{"compound": "NbAg3S4", "space_group": "P-43m", "method": "PBE0", "theoretical VBM–CBM gap [eV]": 3.32}